First-principles data

the chromium tin fluoride CrSnF<sub>4</sub> in C2/c was studied in r²SCAN+U, where its Cr rms displacement from equilibrium along a, ⟨u_a²⟩^(1/2), at 298 K equals 0.118 Å, its r.m.s. amplitude of vibration of chromium parallel to the b axis at 298 K equals 0.102 Å, its rms displacement of Cr along c at 298 K equals 0.091 Å, its Sn rms displacement from equilibrium along a, ⟨u_a²⟩^(1/2), at 298 K equals 0.147 Å, its r.m.s. amplitude of vibration of tin parallel to the b axis at 298 K equals 0.105 Å and its rms displacement of Sn along c at 298 K equals 0.119 Å. Within PET-OMat-S (machine-learned potential), RuNiAgAl<sub>2</sub> intermetallic in I4mm (+2.25% equibiaxial strain in (001)) is found to have a total energy per atom referenced to zero strain of 9.138 meV atom⁻¹ and an avg. in-plane stress (+ = tension) of 4.565 GPa. Ca<sub>3</sub>Ag<sub>2</sub>Zn<sub>9</sub> intermetallic in Immm was studied in r²SCAN, where its plasma frequency ω<sub>p</sub> equals 4.55 eV, its Fermi-surface rms average of v<sub>F</sub> equals 6.35 ×10⁵ m/s, its product of electrical resistivity ρ and carrier mean free path λ equals 16.4 ×10⁻¹⁶ Ω m², its lowest Drude plasma frequency equals 4.14 eV, its ħω_p (max) equals 5.25 eV and its ρ<sub>0λ</sub> along the best axis equals 12.6 ×10⁻¹⁶ Ω m². Within r²SCAN+U+rVV10, the rubidium silver molybdenum bromide RbAgMoBr<sub>6</sub> in C2/c is found to have a V<sub>zz</sub>(Rb) of -3.19 ×10²¹ V/m², an EFG asymmetry parameter η at the Rb site of 0.07, an unsigned quadrupole coupling constant (QCC) of Rb of 10.3 MHz, a highest Rb NQR frequency of 5.15 MHz, a V<sub>zz</sub>(Ag) of -8.76 ×10²¹ V/m² and an EFG asymmetry parameter η at the Ag site of 0.06. Within r²SCAN, Sn<sub>2</sub>CN<sub>4</sub> in Aea2 (uniaxial strain ε = -1.2% along [001]) (remark: without LO-TO splitting) is found to have a highest Γ-point phonon frequency of 2181 cm⁻¹. Within r²SCAN+rVV10, the chromium vanadium selenide CrVSe<sub>4</sub> in P2/m is found to have an average QTAIM atomic volume of Cr of 10.1 Å³, an average QTAIM atomic volume of V of 9.7 Å³ and an average QTAIM atomic volume of Se of 25.8 Å³. the scandium nickel rhodium silicide ScNiRhSi<sub>2</sub> in I-4m2 was studied in r²SCAN, where its scandium 3d density of states at the Fermi energy per eV per scandium atom equals 0.79, its nickel 3d density of states at the Fermi energy per eV per nickel atom equals 0.63, its rhodium 4d density of states at the Fermi energy per eV per rhodium atom equals 0.60 and its silicon 3p density of states at the Fermi energy per eV per silicon atom equals 0.30. the scandium oxide Sc<sub>3</sub>O<sub>4</sub> in Fd-3m was studied in GGA-PBEsol, where its magnetic moment equals 0.00 μB per atom. Within r²SCAN, the lanthanum zinc oxide La<sub>4</sub>Zn<sub>2</sub>O in I4/mmm is found to have a ⟨q<sub>Bader</sub>⟩(La) of 1.19 e, a ⟨q<sub>Bader</sub>⟩(Zn) of -1.65 e and a ⟨q<sub>Bader</sub>⟩(O) of -1.46 e. Cl<sub>O</sub> in scheelite-type barium tungsten oxide in I4<sub>1</sub>/a was studied in r²SCAN with HSE06 band edges, where its zero-phonon line for hole capture in charge state 0 equals 4.00 eV, its lattice relaxation energy for hole capture by the 0 charge state equals 1.17 eV, its mean phonon energy E<sub>ph</sub> for capture of a hole by the 0 charge state equals 62 meV, its classical barrier ΔE<sub>b</sub> for non-radiative hole capture in the 0 charge state equals 1.72 eV, its PL band maximum ħω_max for radiative capture of a VBM hole in charge state 0 equals 2.83 eV and its full width at half maximum of the emission band at room temperature for hole capture at charge 0 equals 0.69 eV. BaAg<sub>2</sub>Pb<sub>2</sub> intermetallic in I4/mmm was studied in optB86b-vdW, where its electronic DOS in a window of about ±0.2 eV centered on the Fermi energy equals 0.383 states/eV per atom. Within vdW-DF-C09, the hafnium tantalum vanadium carbide HfTa<sub>2</sub>VC<sub>3</sub> in R3m is found to have an electronic DOS in a window of about ±0.2 eV centered on the Fermi energy of 0.632 states/eV per atom. LaNi<sub>3</sub>Zn<sub>2</sub> intermetallic in P6/mmm was studied in r²SCAN, where its lightness in the CIE L*a*b* color space equals 79, its CIELAB red-green coordinate a* equals 4, its colour coordinate b* equals 9 and its C* value in CIELAB color space equals 10. the SrS(100)/LiRhO<sub>2</sub>(10-14) interface was studied in r²SCAN+rVV10, where its separation work equals 1.11 J m⁻², its shortest film–substrate distance equals 2.52 Å and its interfacial dipole shift equals -0.75 eV. Within r²SCAN, the (110) face of defect chalcopyrite zinc gallium sulfide in I-4 (outermost layer half a layer of GaS<sub>2</sub>, subsurface ZnGaS<sub>2</sub>, from the bulk band edges) is found to have a surface ionization potential of 7.19 eV. The (010) face of tantalum niobium molybdenum phosphide TaNbMoP<sub>3</sub> in Amm2 (thickness t = 4.9 Å) was studied in HSE (remark: doubtful: it includes the strain energy of another functional's geometry), where its γ<sub>surf</sub> equals 2.48 J m⁻². HfFe<sub>3</sub>Zn<sub>9</sub> intermetallic in C2/m was studied in r²SCAN, where its calculated band gap with SOC equals 0.00 eV. the cesium dysprosium holmium selenide Cs<sub>4</sub>Dy<sub>3</sub>HoSe<sub>8</sub> in R-3m was studied in r²SCAN+rVV10, where its in-plane (ab) electron effective mass equals 0.42 m0 and its m<sub>e</sub>*[001] equals 0.56 m0. the thallium silver tin telluride Tl<sub>2</sub>Ag<sub>2</sub>SnTe<sub>4</sub> in Fmm2 was studied in AMSET without the carriers' screening of phonons (r²SCAN's bands fitted to HSE06's, with spin-orbit coupling), where its polar optical phonon (POP) fraction of intrinsic hole scattering at 600 K equals 98 %, its thermoelectric power factor (PF) anisotropy ratio, best/worst axis, with hole doping optimized for the best axis (AMSET, T = 600 K) equals 4.0, its AMSET best-axis power factor S²σ at optimal hole doping at 600 K equals 6.6 μW/(cm K²), its AMSET-predicted p-type electrical conductivity at a carrier density of 10¹⁹ cm⁻³ and T = 600 K equals 18 S/cm and its μ<sub>p</sub> from AMSET at 600 K and 10¹⁹ holes/cm³ equals 11 cm2/V·s. Within r²SCAN+rVV10, Sr<sub>2</sub>Pd<sub>4</sub>AgBi<sub>3</sub> intermetallic in P-4m2 is found to have a spectral width of the hyperbolic regime of 0.00 eV and an absorptive part ε<sub>2</sub> of the interband dielectric function averaged from 800 to 2500 nm of 26. Within r²SCAN, CsPu(PO<sub>4</sub>)<sub>2</sub> in P-3 is found to have an enthalpy of formation of -2.61 eV per atom. Within rVV10, TaMo<sub>3</sub>Se<sub>7</sub>Te in P3m1 (under an applied pressure of 1.5 GPa) is found to have a lowest q = 0 optical phonon frequency ν<sub>opt</sub> (minus sign if imaginary) of 17.46 cm⁻¹. Within PBEsol+SOC, W2PtAl3 in R-3m is found to have an enthalpy of formation of -0.27 eV per atom. Within r²SCAN, NaScSeS in R3m is found to have an energy above hull (E<sub>hull</sub>) of 7 meV atom⁻¹, a cohesive energy (E<sub>coh</sub>) of 4.57 eV per atom and a volumetric mass density of 3.46 g/cm³. Ta<sub>7</sub>In intermetallic in Fm-3m (in the Zr<sub>7</sub>In lattice) was studied in HSE (remark: doubtful: the average over energy may be far from the value at the Fermi level itself, and can even change the other way), where its electronic DOS in a window of about ±0.2 eV centered on the Fermi energy equals 0.970 states/eV per atom. Within r²SCAN+rVV10, Fm-3m Ir(111) on P4/nmm Ta2Se(001) is found to have a separation work of 1.41 J m⁻², a shortest film–substrate distance of 2.47 Å and a work function difference (Ir minus Ta<sub>2</sub>Se) of 1.89 eV. RhAs3 in Im-3 was studied in r²SCAN with spin–orbit coupling (remark: The undoped crystal's own electrons and holes change the coefficient by 10 μV/K or more up to 10¹⁸ per cm³ at 300 K, up to 10¹⁹ at 600 K and up to 10¹⁹ at 900 K, and the second set's often at heavier doping and lower temperature too. Those values hang on the gap, and on giving electrons and holes the same relaxation time. r2SCAN can close a real gap. HSE06 gives these bands a gap of 0.04 eV), where its Seebeck coefficient at zero doping and T = 300 K equals 29 uV/K, its Seebeck coefficient at zero doping and T = 600 K equals 31 uV/K and its Seebeck coefficient at zero doping and T = 900 K equals 31 uV/K. the potassium sodium vanadium chloride K<sub>3</sub>NaV<sub>2</sub>Cl<sub>9</sub> in C2/m was studied in r²SCAN+U+rVV10, where its ⟨q<sub>Bader</sub>⟩(K) equals 0.90 e, its ⟨q<sub>Bader</sub>⟩(Na) equals 0.87 e, its ⟨q<sub>Bader</sub>⟩(V) equals 1.64 e and its ⟨q<sub>Bader</sub>⟩(Cl) equals -0.76 e. GaAl<sub>2</sub>PSb<sub>2</sub> in P3m1 (+2.4% equibiaxial strain in (0001)) was studied in GGA-PBEsol, where its lowest q = 0 optical phonon frequency ν<sub>opt</sub> (minus sign if imaginary) equals 44.83 cm⁻¹, its directionally averaged lattice thermal conductivity κ<sub>L</sub> at room temperature equals 13.12 W/mK, its κ<sub>L</sub> (⊥ c, 300 K) equals 13.15 W/mK, its κ<sub>L</sub> along the c axis at room temperature equals 13.05 W/mK and its isotopically pure lattice thermal conductivity κ<sub>pure</sub> at room temperature, averaged over x, y and z equals 13.32 W/mK. Within HSE06 with spin–orbit coupling, hafnium(IV) selenide (HfSe<sub>2</sub>) in R-3m is found to have an intrinsic conductivity normalised by the relaxation time τ at 600 K of 0.0025 ×10¹⁸ per Ω m s and an intrinsic conductivity normalised by the relaxation time τ at 900 K of 0.069 ×10¹⁸ per Ω m s. Within r²SCAN, Zn<sub>3</sub>GaAl<sub>3</sub> intermetallic in P6<sub>3</sub>/m is found to have a real part of the relative permittivity at 633 nm of -57 and an Im(ε) at 633 nm of 14. Within r²SCAN, the barium platinum arsenide BaPt<sub>4</sub>As<sub>6</sub> in C2/c is found to have a m*<sub>DOS</sub> (electrons) of 0.54 m0, a conduction-band effective DOS at room temperature of 9.9e+18 cm^-3, a CB1–CB2 separation of 0.55 eV, an effective mass of holes of 0.41 m0, a density of states effective mass of holes of 0.67 m0 and a N<sub>v</sub> at room temperature of 1.4e+19 cm^-3.